tetragonal CuBSe2 (101) on an α-CdP2 (100) substrate by r²SCAN+rVV10 -> ideal work of separation (W_sep) 1.01 J m⁻², shortest interatomic distance across the interface 2.16 Å, interface dipole barrier 0.48 eV
Pt5Ag2ZnB2 (P4/mbm) by r2SCAN -> volume per atom 13.8 Å³/atom
NiIrF6 (R-3) by HSE06 -> largest absolute integrated magnetization in any Ni atomic sphere 1.77 Bohr magnetons, largest absolute integrated magnetization in any Ir atomic sphere 0.56 Bohr magnetons
Li2BaCd2Ge2 (No. 166), free holes by HSE06 + SOC -> Seebeck coefficient at 300 K and a carrier concentration of 1e+18 cm⁻³ -13 μV/K, Seebeck coefficient at 300 K and a carrier concentration of 1e+19 cm⁻³ -13 μV/K, Seebeck coefficient at 300 K and a carrier concentration of 1e+20 cm⁻³ -13 μV/K
Er3CuSnS7 (No. 173), N_S center, site 2b at 1/3 2/3 0.82 by r²SCAN with HSE06 band edges (remark: further charges may be stable) -> full width at half maximum of the emission band at 300 K for electron capture at charge 0 0.35 eV
Cu2Zn5Ga12 (No. 12) by r2SCAN -> volume per atom 17.2 Å³/atom
BaPrNpO6 (No. 163) by r2SCAN (remark: 4f levels left out) -> energy above the hull (EAH) 106 meV atom⁻¹, theoretical density 6.14 g/cm3
Y2ScGe2 (No. 127) by r2SCAN -> imaginary dielectric function ε2 (interband only) at 3 eV 12, imaginary dielectric function ε2 (interband only) at 5 eV 11
CuGePSe (R3m) by r²SCAN, from the optical spectrum -> ħω_p (Drude) 1.51 eV
VNbO4 (No. 51) by HSE06 -> calculated gap between the highest occupied and lowest unoccupied levels 1.290 eV, maximum site-projected spin moment 1.773 Bohr magnetons
Lu2Ru2O7 (Fd-3m) by r2SCAN -> avg. Bader charge (Lu) 2.25 e, avg. Bader charge (Ru) 1.90 e, avg. Bader charge (O) -1.19 e
Sc2GaAl5N8 (No. 8), v_N^{0} center (next to 3 Al and 1 Sc), 32-atom cell by r2SCAN -> mean outward NN displacement Δr around the defect -0.019 Å, maximum displacement of a host atom from its unrelaxed position 0.146 Å